formula	symmetry	case	method	remark	result	experiment
Al3 Cs1 S5	P2₁/c	-	r2SCAN+rVV10	-	Bader volume averaged over Cs sites 38.2 Å^3; Bader volume averaged over Al sites 5.2 Å^3; Bader volume averaged over S sites 35.7 Å^3	-
Ga3 Ge1 Pd2 Y3	P6̄2m	-	r²SCAN	-	Im ε_inter at ħω = 0.5 eV 64; Im ε_inter at ħω = 0.75 eV 43; Im ε_inter at ħω = 1 eV 29; Im ε_inter at ħω = 1.25 eV 23; Im ε_inter at ħω = 1.5 eV 45; Im ε_inter at ħω = 2 eV 24	-
Rb2U3Se8	C2/m	-	r2SCAN+rVV10	-	Bader volume averaged over Rb sites 29.2 Å^3; Bader volume averaged over U sites 20.3 Å^3; Bader volume averaged over Se sites 39.8 Å^3	-
antifluorite Li₂S	Fm3̄m	-	PBE	-	E_f -1.4 eV/atom	formation enthalpy -441.4 kJ/mol, or -1.525 eV/atom (298.15 K)
Ga2 Mg6 Mn1	-	(101̄0) thin film, about 14 Å thick (on the ordered crystal's own axes)	HSE06	not the ground state	calculated bandgap energy 0.0 eV	-
Ba1 O9 Se1 W2	P2₁	-	r²SCAN	-	E_f -2.2 eV/atom	-
Hf4 N5 Nb1	I4/m	-	r²SCAN	-	bare conduction-electron plasma energy Ep 6.61 eV; lowest unscreened intraband plasma energy over electric-field directions 4.87 eV; energy of the lowest plasmon mode 3.71 eV; width of the transparency window above the plasmon 0.00 eV; localized surface plasmon resonance quality factor −ε1/ε2 at 633 nm 1.9; percentage of solar radiation absorbed by an opaque slab 21 %	-
Ag1 Mg5 Pt2	Pbam	-	r²SCAN	-	DOS(EF) 0.28 per eV per atom	-